DFT results

KNb<sub>3</sub>O<sub>7</sub> [#47] (wavelength: 633, thickness: 200) was studied in PBEsol, where its polarization-dependent reflectance difference (633 nm) equals 72 points.
Within PBEsol, HfZrN<sub>2</sub> [#166] (wavelength: 633, thickness: 10) is found to have a polarization-dependent reflectance difference (633 nm) of 2 points.